Simulation summary

- 9R-BaRuO3 in R-3m, Al substituting for Ru (site 1 of 2), 1 in 6: r²SCAN density of states within about 0.4 eV of the Fermi energy 0.567 states/eV per atom
- BaScAu in P4/nmm, Zr substituting for Sc, 1 in 8: r2SCAN+SOC density of states within about 0.4 eV of the Fermi energy 1.149 states/eV per atom
- Al1 C2 Cr2 Ti1 in #194, uniaxial strain ε = -1% along [0001]: HISS density of states within about 0.4 eV of the Fermi energy 0.186 states/eV per atom, spin polarization near EF -13.30 %, largest local magnetic moment (spin contribution) 2.307 Bohr magnetons
- Al1 O4 V1 Zn1 in #74: PBEsol density of states within about 0.4 eV of the Fermi energy 0.343 states/eV per atom, spin polarization near EF 98.12 %, largest local magnetic moment (spin contribution) 1.569 Bohr magnetons
- D011 NiAl3, Al-site Fe (3-fold site), site fraction 1/24: HISS density of states within about 0.4 eV of the Fermi energy 0.234 states/eV per atom, spin polarization near EF 0.29 %, net μ_spin per cell 2.828 Bohr magnetons, largest local magnetic moment (spin contribution) 2.958 Bohr magnetons
- Mo3 Re2 S10 in #8, neutral vacancy on the Mo sublattice (site 2 of 3), supercell of 30 atoms: r2SCAN+SOC (remark: doubtful: the average over energy may be far from the value at the Fermi level itself, and can even change the other way) density of states within about 0.4 eV of the Fermi energy 0.178 states/eV per atom
- Ag1 Al3 Co1 Cu1 in #139: HSE06 density of states within about 0.4 eV of the Fermi energy 0.292 states/eV per atom
- Ti8CoPd3 in P4/mmm: PBEsol density of states within about 0.4 eV of the Fermi energy 0.826 states/eV per atom, largest local magnetic moment (spin contribution) 0.000 Bohr magnetons, spin polarization near EF -0.67 %
- ordered CrTeBr0.5I0.5, Cr-site Pb (next to 2 Br and 4 Te) in a sheet, site fraction 1/12: LDA density of states within about 0.4 eV of the Fermi energy 0.372 states/eV per atom, spin polarization near EF 67.02 %, net μ_spin per cell 32.6 Bohr magnetons, largest local magnetic moment (spin contribution) 3.407 Bohr magnetons
- Y5ScPt6 in C2/m: r²SCAN density of states within about 0.4 eV of the Fermi energy 0.539 states/eV per atom
- Mo3 Ta1 Ti1 in #42: LDA density of states within about 0.4 eV of the Fermi energy 0.892 states/eV per atom
- ordered YNiCuZn0.5Cd0.5 in #7, superlattice, 2/2 stacking: r²SCAN density of states within about 0.4 eV of the Fermi energy 0.560 states/eV per atom
- Sc1 Se1 in #187, Se-site I, site fraction 1/18: r2SCAN+SOC density of states within about 0.4 eV of the Fermi energy 0.981 states/eV per atom
- paramontroseite VO2, uniaxial strain ε = +2% along [001]: BEEF-vdW density of states within about 0.4 eV of the Fermi energy 0.509 states/eV per atom, spin polarization near EF 95.91 %, largest local magnetic moment (spin contribution) 1.050 Bohr magnetons
- B1 La1 Ni1 Rh2 in #123: r²SCAN density of states within about 0.4 eV of the Fermi energy 0.221 states/eV per atom
- Ir4 Mg3 Zr1 in #123, neutral Mg-on-Ir antisite, supercell of 32 atoms: HSE12s density of states within about 0.4 eV of the Fermi energy 0.243 states/eV per atom
- Ru3PtNi2 in Pmma, on the lattice of Fe3PtNi2: HSEsol density of states within about 0.4 eV of the Fermi energy 0.823 states/eV per atom
- Ca6 F1 O5 in #12: PBEsol density of states within about 0.4 eV of the Fermi energy 0.191 states/eV per atom
- hexagonal TiB2, Ti-site La, site fraction 1/8: r2SCAN-L density of states within about 0.4 eV of the Fermi energy 0.175 states/eV per atom
- Ir1 Mo1 O9 Ti1 in #99: optB88-vdW+U density of states within about 0.4 eV of the Fermi energy 0.476 states/eV per atom, spin polarization near EF 9.43 %, largest local magnetic moment (spin contribution) 0.386 Bohr magnetons
- ordered SrMg0.25Zn0.75 in #25, Sr-site La (next to 2 Mg and 5 Zn), site fraction 1/16: WC density of states within about 0.4 eV of the Fermi energy 0.918 states/eV per atom
- Nb3 Si2 Sn2 Ti1 in #187: r²SCAN density of states within about 0.4 eV of the Fermi energy 0.504 states/eV per atom, relative energy E_rel (reference: P3m1 ordering) -0.034 meV per atom
- MgZrRh in P4/nmm, Ag substituting for Mg, 1 in 18: r²SCAN density of states within about 0.4 eV of the Fermi energy 0.593 states/eV per atom
- Al1 O4 W1 in #14: r²SCAN density of states within about 0.4 eV of the Fermi energy 0.461 states/eV per atom